Calculated properties

optPBE-vdW gives the (110) surface of Hf3Ru2Ni (P4/mmm) (4.5 Å film) (remark: doubtful: it includes the strain energy of another functional's geometry) a surface energy σ of 1.91 J m⁻².
r2SCAN predicts that the (210) surface of ZnZr (Pm-3m) has a surface energy σ of 2.00 J m⁻².